Computed values

Q: What does r²SCAN give for Hf2NdF11 (space group Ibam)?
A: The unit cell volume (56 atoms) is 846.7 Å³.

Q: What does GGA-PBE give for Ni4Sc5Sb5 (space group I-4)?
A: The unit cell volume is 564.5 Å³, the number of atoms in the cell is 28 and the volume per atom is 20.16 Å³.

Q: What does GFN1-xTB (tight binding) give for hcp Ru (space group P63/mmc)?
A: The unit cell volume (2 atoms) is 28.11 Å³.

Task: estimate the GGA-PBEsol result for K2TlTaSe4 (space group I-42m).
Answer: unit cell volume (16 atoms) 491.9 Å³

Task: estimate the PET-MAD-S 1.6 (machine-learned potential) result for selenium (Se) (space group C2/m).
Answer: unit cell volume (6 atoms) 139.9 Å³

Q: What does PET-OMAD-S+D3(BJ) (machine-learned potential) give for MgZn3O4 (space group Cm)?
A: The unit cell volume (16 atoms) is 185.8 Å³.

Task: estimate the GGA-PBEsol result for Sn3Ni3In (space group Cm).
Answer: unit cell volume (Z = 2) 244.1 Å³

Task: estimate the LDA result for Ti2Hf2CN (space group Pm).
Answer: unit cell volume 82.13 Å³ and number of atoms in the cell 6

Task: estimate the GGA-PBE result for NbAsI (space group Cm).
Answer: unit cell volume 464.6 Å³, number of atoms in the cell 18 and volume per atom 25.81 Å³

Task: estimate the r²SCAN+D3(BJ) result for CaTiO3 (space group Imma).
Answer: unit cell volume 221.6 Å³ and number of atoms in the cell 20

Task: estimate the r²SCAN result for InFe4Ti5 (space group P4/mmm).
Answer: unit cell volume (Z = 1) 147.2 Å³ and volume per atom 14.72 Å³

Task: estimate the MACE-MPA-0 (machine-learned potential) result for Sr2HfTiO6 (space group I4/m).
Answer: unit cell volume (20 atoms) 261.7 Å³

Task: estimate the GFN1-xTB (tight binding) result for ordered W0.5Mo0.5Se2 (space group P-6m2) (remark: doubtful: it relaxed to a cell whose proportions differ from the given one's by over 8%).
Answer: unit cell volume 116.1 Å³, number of atoms in the cell 6 and volume per atom 19.35 Å³

Task: estimate the r²SCAN result for Sr2PCl (space group C2/m).
Answer: unit cell volume 715.0 Å³, number of formula units Z 6 and volume per atom 29.79 Å³

Task: estimate the PET-OMat-S (machine-learned potential) result for famatinite-type Cu3SbSe4.
Answer: unit cell volume 372.4 Å³, number of formula units Z 2 and volume per atom 23.28 Å³

Task: estimate the HSE result for RaSiCl6 (space group R-3).
Answer: unit cell volume (hexagonal axes, Z = 3) 619.3 Å³

Task: estimate the r²SCAN result for Heusler MnFe2Si.
Answer: unit cell volume (Z = 4) 172.8 Å³

Q: What does r²SCAN+U give for CsCrC2O6 (space group R-3)?
A: The unit cell volume (hexagonal axes, Z = 3) is 412.8 Å³ and the volume per atom is 13.76 Å³.

Q: What does MACE-MPA-0 (machine-learned potential) give for SnPd5As2 (space group Immm)?
A: The unit cell volume is 279.9 Å³ and the number of atoms in the cell is 16.

Q: What does r²SCAN give for TaPO (space group P21/c)?
A: The unit cell volume (12 atoms) is 172.9 Å³.

Q: What does r²SCAN+rVV10 give for potassium metavanadate (KVO3) (space group P21)?
A: The unit cell volume is 154.4 Å³, the number of formula units Z is 2 and the volume per atom is 15.44 Å³.

Q: What does OFR2 give for scandium phosphide (ScP) (space group P63/mmc)?
A: The unit cell volume is 76.39 Å³ and the number of atoms in the cell is 4.

Task: estimate the GGA-PBEsol result for Hf2ZnCaO4F4 (space group Cm).
Answer: unit cell volume (24 atoms) 278.5 Å³

Q: What does GGA-PBEsol give for Na3LiBr4 (space group Pm-3m)?
A: The unit cell volume is 197.6 Å³ and the number of formula units Z is 1.